Simulation summary

chalcopyrite MgSiAs2, missing As atom
functional: hybrid DFT (HSE06)
trap level Et − Ev (2+/3+): 0.15 eV
trap depth Ec − Et (2+/3+): 1.65 eV
trap level Et − Ev (+/2+): 0.18 eV
trap depth Ec − Et (+/2+): 1.63 eV
trap level Et − Ev (0/+): 0.73 eV
trap depth Ec − Et (0/+): 1.08 eV

BaTe2O6 in Cmcm, orthorhombic, missing Ba atom, under the most favorable growth conditions for the defect
functional: r²SCAN with HSE06 band edges
remark: further charges may be stable
midgap formation energy: 2.18 eV

Sc4SbAsSe2 in P2/m
functional: DFT (r2SCAN)
ε2^inter(0.5 eV): 5.8
ε2^inter(0.75 eV): 7.8
ε2^inter(1 eV): 5.3
ε2^inter(1.25 eV): 5.0
ε2^inter(1.5 eV): 6.1
ε2^inter(2 eV): 7.7

InCo2Mg in Fm-3m, cubic
functional: DFT-PBEsol
elastic modulus C44: 106.6 GPa
Poisson's ratio νH in the Hill approximation: 0.260
longitudinal sound velocity vl (polycrystalline): 5.546 km s⁻¹
shear sound speed (polycrystalline): 3.156 km s⁻¹
Debye temperature ΘD from the average sound velocity: 435.8 K

HgScCsF6 in P312, trigonal
functional: DFT-PBEsol
incompressibility: 26 GPa

fcc Pt(111) contact to rhombohedral In6WO12(0001)
functional: r²SCAN+rVV10 with HSE06 band edges
remark: this method failed a lab check: a barrier's change between two metals on one substrate
φBn: 1.01 eV
φBp: 2.71 eV

Ni5Ti3 in P4/mmm, tetragonal, (110)-oriented surface, 8.7 Å thick
functional: r²SCAN+rVV10
surface energy σ: 2.27 J/m2

SrTiPt2In in I-4m2
functional: DFT (r2SCAN)
frequency of the lowest Γ-point optical mode (negative values denote imaginary frequencies): 72.44 cm-1